DFT (PBEsol) run on Al3NiRu2 [No. 123] finished: unit cell volume (Z = 1) = 76.51 Å³, volume per atom = 12.75 Å³